Within r²SCAN+U, Ni3Mn3Te2O16 [Cm] is found to have a number of 3d electrons per nickel atom in filled states of 8.1, a normalized first moment of the occupied Ni 3d projected density of states about the VBM of -3.55 eV, a number of 3d electrons per manganese atom in filled states of 4.8, a normalized first moment of the occupied Mn 3d projected density of states about the VBM of -4.61 eV, a number of 5s electrons per tellurium atom in filled states of 0.7 and a normalized first moment of the occupied Te 5s projected density of states about the VBM of -10.74 eV.
orthorhombic CaNi5Zn7 [Imm2] was studied in r2SCAN, where its electronic density of states at the Fermi level N(E_F) equals 0.38 per eV per atom.
Within r²SCAN+U shifted to the HSE06 gap, Ca3FeAlSi3O12 [Ia-3] is found to have a refractive index extrapolated to infinite wavelength of 1.78, a high-frequency dielectric constant ε_∞ of 3.16, a refractive index at a wavelength of 589 nm of 1.80, a ν_d of 41, a direct-transition absorption onset at α = 1 × 10⁴ cm⁻¹ of 4.27 eV and a computed excess of the optical onset over the energy gap of 0.14 eV.
orthorhombic Y2RhPtGa4 [Amm2] was studied in r2SCAN, where its V/N equals 18.2 Å³/atom.
monoclinic CsCu3TiSe4 [P2_1/m] was studied in r²SCAN+rVV10, where its ρ_calc equals 5.29 g/cc, its energy relative to the most stable decomposition products equals -10 meV atom⁻¹ and its cohesive energy of the solid equals 4.08 eV/atom.
Within r2SCAN, monoclinic Sr2Cu2Ga3 [C2/m] is found to have an interband ε_2 at 3 eV of 10 and an interband ε_2 at 5 eV of 5.3.
Within r2SCAN, BaZnInGa2 [Imm2] is found to have an elastic stiffness constant C44 of 40.4 GPa, an elastic stiffness constant C55 of 38.8 GPa and an elastic stiffness constant C66 of 33.5 GPa.
hexagonal La3NiInS7 [P6_3] was studied in r2SCAN, where its T_MF equals 53 K, its paramagnetic Curie temperature θ_p equals -53 K, its magnon bandwidth equals 14 meV and its highest magnon speed equals 6.7 km s⁻¹.
Within r²SCAN+rVV10, the 121Sb Mössbauer spectrum of monoclinic CsCuSbSe3 [P2_1/m] is found to have a Sb Mössbauer isomer shift with respect to InSb of -6.08 mm/s, a quadrupole coupling eQV_zz at the Sb site of 0.52 mm/s, an EFG tensor eigenvalue V_zz for Sb of -1.20 ×10²¹ V/m² and an antimony electric field gradient (EFG) asymmetry parameter of 0.70.
hexagonal NaTe [P6_3/mmc] was studied in vdW-DF3-opt1, where its V/N equals 31.1 Å³/atom.
orthorhombic CaMn2O5 [Pmmn] (+2% uniaxial strain parallel to [001]) was studied in PBEsol, where its magnetization M equals 0.00 μB per atom.
CuPtTaO6 [P42nm] was studied in r²SCAN+U, where its mean Bader basin volume V_Bader of Cu equals 8.3 Å3, its mean Bader basin volume V_Bader of Pt equals 11.9 Å3, its mean Bader basin volume V_Bader of Ta equals 9.0 Å3 and its mean Bader basin volume V_Bader of O equals 11.5 Å3.
Within GAM, tetragonal Ba3Sc2Cu2O5S2 [I4/mmm] (remark: doubtful: it includes the strain energy of another functional's geometry) is found to have an E_form of -2.04 eV/atom.
Within r2SCAN, ZrPN3 [C2/c] (at 600 K) is found to have a median mean free path of heat carriers of 17 nm, a median speed of heat-carrying phonons of 4.3 km s⁻¹ and a median τ of heat-carrying phonons of 3.8 ps.
Within SCAN+rVV10, LiBa2Fe2N3 [C2/c] is found to have a largest atomic spin magnetic moment of 2.857 μ_B.
hexagonal HfAgGa [P-6m2] was studied in r2SCAN, where its dip position in the reflection spectrum equals 740 nm and its reflectance at the dip equals 51 %.